Compound; Symmetry; Method; Remark; Result
Co2Ca2SiN; Immm; DFT (PBEsol); -; "unit cell volume 194.1 Å³; number of atoms in the cell 12"
BaSb2O6; P4/mmm; vdW-DF-C09; -; unit-cell volume (Z = 1) 134.8 Å³
HgZn7Se7Te; P3m1; DFT (PBEsol); -; "unit cell volume 381.9 Å³; number of atoms in the cell 16"
L10 PtFe; -; MACE-MPA-0 (machine-learned potential); -; "unit-cell volume 28.16 Å³; number of atoms in the cell 2; volume per atom 14.08 Å³"
SnPb7Pt2; Cm; DFT (PBEsol); -; unit cell volume (20 atoms) 528.0 Å³
Ba2RbO6At; R-3; BEEF-vdW; -; "cell volume V (hexagonal axes) 579.6 Å³; number of formula units Z 3"
zincblende GaSb; F-43m; hybrid DFT (HSE06); -; "volume of the conventional unit cell 231.5 Å³; number of atoms in the cell 8; volume per atom 28.94 Å³"
Zr2S; P-3m1; DFT (r2SCAN); -; unit cell volume (Z = 1) 60.98 Å³
TaSn2TiO6; Fm-3m; DFT (r2SCAN); -; "volume of the unit cell 507.5 Å³; number of atoms in the cell 40"
HfTiPd4; Pmma; DFT (r2SCAN); doubtful: it relaxed to a cell whose proportions differ from the given one's by over 8%; "cell volume 385.1 Å³; number of atoms in the cell 24"
YK2O6Br; Fm-3m; r²SCAN+D3(BJ)-ATM; -; cell volume V (Z = 4) 514.6 Å³
Al4CuNi15; P4/mmm; DFT (r2SCAN); -; "conventional cell volume (Z = 1) 218.2 Å³; volume per atom 10.91 Å³"
In4SnSe4; I-4; r²SCAN+rVV10; -; "unit cell volume 556.9 Å³; number of formula units Z 2"
AlGa2InSe6; R3; DFT (PBEsol); -; "conventional cell volume (hexagonal axes) 659.9 Å³; number of formula units Z 3"
ZnRhSb; F-43m; DFT (r2SCAN); -; volume of the unit cell (Z = 4) 224.4 Å³
RbCs2AsF6; Fm-3m; hybrid DFT (HSE06); -; "volume of the conventional unit cell (Z = 4) 859.8 Å³; volume per atom 21.50 Å³"
Sr2InTaO6; Fm-3m; DFT (PBEsol); -; cell volume V (Z = 4) 543.7 Å³
Sn3CGe2; Cm; PET-MAD-S 1.6 (machine-learned potential); -; unit cell volume (Z = 4) 576.1 Å³
BiMnKTe; Cmmm; DFT (PBE); -; volume of the unit cell (Z = 8) 1051 Å³
Ca3SbCl3; Pm-3m; hybrid DFT (HSE06); -; "volume of the conventional unit cell (7 atoms) 212.9 Å³; volume per atom 30.42 Å³"
Bi2Th2Li4Te3; R-3m; r²SCAN+D4; -; "unit-cell volume (hexagonal axes) 998.2 Å³; number of formula units Z 3"
CaSiAs2S6; C2; DFT (r2SCAN); -; conventional cell volume (80 atoms) 2158 Å³
CS2; P42/mnm; HSE06+D3; -; "volume of the conventional unit cell 186.1 Å³; number of formula units Z 2; volume per atom 31.01 Å³"
InZn3La; I4mm; DFT (r2SCAN); -; "cell volume V 212.0 Å³; number of atoms in the cell 10"
VTaN2; P31m; DFT (PBEsol); -; "cell volume V 122.2 Å³; number of atoms in the cell 12"
Ga2Ag2SSe3; C2; optPBE-vdW; -; "volume of the conventional unit cell 399.4 Å³; number of formula units Z 2"
Ni3ZnMg4O8; P-6m2; DFT (PBEsol); doubtful; "volume of the unit cell 170.4 Å³; number of formula units Z 1"
chalcopyrite InLiTe2; -; r²SCAN0; -; "cell volume V (16 atoms) 526.2 Å³; volume per atom 32.89 Å³"
InLaTeSe; Pm; hybrid DFT (HSE06); -; "unit cell volume 347.4 Å³; number of atoms in the cell 12"
NaSbO2(OH)2; P21/c; r²SCAN+rVV10; -; "conventional cell volume 156.2 Å³; number of atoms in the cell 16"
V6Ti2C4As3P; Cm; DFT (PBEsol); -; "conventional cell volume 373.1 Å³; number of formula units Z 2"
Hg4Mg3S5Se2; R3m; PBEsol+D3; -; unit-cell volume (hexagonal axes, 42 atoms) 1023 Å³